{"formula": "amorphous In72Hf28 oxide", "xc": "r2SCAN+rVV10", "remark": "a learned potential made the glass", "clamped-ion relative permittivity": 4.40, "static relative permittivity": 18.6}
{"formula": "Ca4Ta2O9", "sg": "P21/c", "case": "interstitial O, in the growth that favours it most", "xc": "r2SCAN with HSE06 band edges", "remark": "further charges may be stable", "ΔH_f (E_F = E_VBM + E_g/2) [eV]": 2.26}
{"formula": "tetragonal YSi5", "sg": "I4/mmm, tetragonal", "xc": "r²SCAN", "ρ [g/cm3]": 3.47, "formation energy with respect to competing phases [meV per atom]": 250, "cohesive energy (E_coh) [eV atom⁻¹]": 4.65, "density of states at the Fermi level [per eV per atom]": 0.44}
{"formula": "orthorhombic InI", "sg": "Cmcm, orthorhombic", "xc": "r2SCAN+rVV10", "mean onsite force constant of the indium atoms [N/m]": 21, "mean onsite force constant of the iodine atoms [N/m]": 30}
{"formula": "VIn15P16", "sg": "I-43m", "xc": "r2SCAN+rVV10", "compression modulus [GPa]": 72}
{"formula": "monoclinic LiCaGaN2", "sg": "P21/c, monoclinic", "case": "Co substituting for Li (CoLi), with 12.5% cobalt", "xc": "PBEsol+DMFT", "maximum long-time d-shell magnetic moment in the paramagnetic phase [Bohr magnetons]": 1.868, "maximum short-time (τ = 0) d-shell moment [Bohr magnetons]": 1.947}
{"formula": "monolayer MoSi2N4 on Ru(0001)", "xc": "r2SCAN+rVV10", "unrelaxed work of adhesion [J/m²]": 0.503, "interfacial separation d_int [Å]": 3.10, "work function Φ of the contact [eV]": 5.00, "vacuum level (VL) shift due to the added sheet [eV]": -1.18}
{"formula": "cubic Mn4AuS8", "sg": "F-43m, cubic", "xc": "r²SCAN", "mean atomic volume [Å3/atom]": 18.9}
{"formula": "monoclinic SnMoSe5", "sg": "C2, monoclinic", "xc": "r2SCAN+rVV10", "ρ [g/cm3]": 5.62, "formation energy with respect to competing phases [meV per atom]": 101, "cohesive energy (E_coh) [eV atom⁻¹]": 3.69}
{"formula": "rhombohedral K3Li3As2", "sg": "R-3m, rhombohedral", "xc": "r2SCAN+rVV10 shifted to the HSE06 gap", "n_∞": 2.41, "electronic dielectric constant": 5.79, "refractive index at a wavelength of 589 nm": 2.97, "double refraction at long wavelengths": 0.067, "double refraction for 589 nm light": 0.170, "absorption threshold for vertical transitions at α = 1 μm⁻¹ [eV]": 1.83}
{"formula": "orthorhombic GeAsSe", "sg": "Pnna, orthorhombic", "xc": "r2SCAN+rVV10", "exfoliation energy per unit area [meV/Å^2]": 18.0}
{"formula": "monoclinic Ni3Te4", "sg": "C2/m, monoclinic", "xc": "DFT-LDA", "mean atomic volume [Å3/atom]": 19.2}
{"formula": "ε-Bi2O3", "expt.": "Bi2O3 (cubic): refractive index = 2.42 (at 589 nm)", "xc": "HSE", "electronic dielectric constant": 4.87, "refractive index (RI)": 2.21, "double refraction": 0.186, "sub-bandgap reflectance": 0.142, "optical polarizability [Å³ per formula unit]": 12.2}
{"formula": "Mg5Ga6", "sg": "Cmmm", "xc": "r²SCAN", "average interband dielectric loss factor ε″ over the 800–2500 nm band": 24}
{"formula": "rhombohedral Al6Ge5", "sg": "R-3c, rhombohedral", "case": "small hole polaron", "xc": "r²SCAN", "remark": "no self-trapped carrier was found", "stabilisation energy of the self-trapped state [eV]": 0.00}
{"formula": "hexagonal V2Cr3Ge", "sg": "P63/mmc, hexagonal", "xc": "r²SCAN", "nearest-neighbour Cr–Cr distance [Å]": 2.23, "nearest-neighbour Cr–Ge distance [Å]": 2.44, "nearest-neighbour V–Ge distance [Å]": 2.76}
{"formula": "Hf4GaSnN2", "sg": "P-6m2", "case": "Ta substituting for Hf (site 2 of 2), 1 in 16", "xc": "r2SCAN+SOC", "electronic density of states near the Fermi level (within about 0.4 eV) [states/eV per atom]": 0.351}
{"formula": "cubic double perovskite Ba2ScTaO6", "case": "valence-band holes", "xc": "r2SCAN + SOC", "S (900 K, doping 1e+18 cm⁻³) [uV/K]": 855, "S (900 K, doping 1e+19 cm⁻³) [uV/K]": 656, "S (900 K, doping 1e+20 cm⁻³) [uV/K]": 458, "S (900 K, doping 1e+21 cm⁻³) [uV/K]": 260}
{"formula": "CuAt2O6", "sg": "P21", "xc": "r2SCAN+U", "mean Bader charge on copper atoms [e]": 1.29, "mean Bader charge on astatine atoms [e]": 2.77, "mean Bader charge on oxygen atoms [e]": -1.14}
{"formula": "zinc-blende InP", "sg": "F-43m", "case": "Si on In's site next to a vacancy of In", "xc": "HSE", "remark": "Si_In–v_In can rearrange into a lower defect; v_In(0) can rearrange into a lower defect; the host may rearrange around v_In(0); v_In can rearrange into a lower defect", "complex binding energy (positive means attraction) for neutral pair from neutral constituents [eV]": 1.26}
{"formula": "hexagonal PrCdGa", "sg": "P-62m, hexagonal", "xc": "r²SCAN", "ε_2 at 0.5 eV excluding the intraband (Drude) term": 28, "ε_2 at 0.75 eV excluding the intraband (Drude) term": 38, "ε_2 at 1 eV excluding the intraband (Drude) term": 40, "ε_2 at 1.25 eV excluding the intraband (Drude) term": 37, "ε_2 at 1.5 eV excluding the intraband (Drude) term": 30, "ε_2 at 2 eV excluding the intraband (Drude) term": 29}
{"formula": "Zr5In2Ge2", "sg": "Cmce", "xc": "r²SCAN", "ε_2 at 0.5 eV excluding the intraband (Drude) term": 46, "ε_2 at 0.75 eV excluding the intraband (Drude) term": 36, "ε_2 at 1 eV excluding the intraband (Drude) term": 31, "ε_2 at 1.25 eV excluding the intraband (Drude) term": 23, "ε_2 at 1.5 eV excluding the intraband (Drude) term": 22, "ε_2 at 2 eV excluding the intraband (Drude) term": 18}
{"formula": "tetragonal MnPt9Ge2", "sg": "P4/mmm, tetragonal", "xc": "r²SCAN", "absolute value of the spin moment μ_S at the Mn site (SOC included) [Bohr magnetons]": 4.18}
{"formula": "tetragonal NbCoPt2", "sg": "P4/mmm, tetragonal", "xc": "r²SCAN", "mean atomic volume [Å3/atom]": 14.6}
{"formula": "triclinic Ga7AlO12", "sg": "P-1, triclinic", "case": "N substituting for O (NO), Wyckoff position 2i (0.29, 0.06, 0.28)", "xc": "r2SCAN with HSE06 band edges", "300 K emission peak width (FWHM) for capture of a CBM electron by the 0 charge state [eV]": 0.71}
{"formula": "Pb2AgCuS2F2", "sg": "P-4m2", "xc": "LAK", "formation enthalpy [eV atom⁻¹]": -1.30}
{"formula": "cubic YNi4Cu", "sg": "F-43m, cubic", "xc": "SevenNet-0 (machine-learned potential)", "compression modulus [GPa]": 153}
{"formula": "amorphous 93SiO2-7B2O3 (mol%)", "xc": "r2SCAN+rVV10", "remark": "a learned potential made the glass; the cells have voids", "clamped-ion relative permittivity": 2.10, "static relative permittivity": 3.67}
{"formula": "hexagonal NaCe3GeS7", "sg": "P63, hexagonal", "xc": "r2SCAN shifted to the HSE06 gap", "refractive index perpendicular to the c axis at 589 nm": 2.37, "index of refraction for c-polarized light (589 nm)": 2.39}
{"formula": "hexagonal TiN", "sg": "P-62m, hexagonal", "expt.": "TiN (B1, Fm-3m): formation enthalpy = -336.2 kJ/mol (298 K)", "xc": "TPSS", "remark": "doubtful: it includes the strain energy of another functional's geometry", "formation enthalpy [eV atom⁻¹]": -1.38}
{"formula": "ZrS2", "sg": "R-3m", "case": "interstitial H", "xc": "r2SCAN+rVV10 with HSE06 band edges", "(+/0) level relative to the valence band maximum [eV]": 1.62, "(+/0) level's depth below the conduction band minimum [eV]": 0.02}
{"formula": "FeV3(PO4)6", "sg": "R3", "xc": "HSE", "largest sphere-integrated Fe moment magnitude [Bohr magnetons]": 4.13}